Computed values

Compound; Space group; Functional; Result
Ga2Co3Ge2; R-3m; r2SCAN; net magnetisation 0.00 μB per formula unit
Nb2PdSe6; Cc; r2SCAN+rVV10; net moment per formula unit 0.00 μB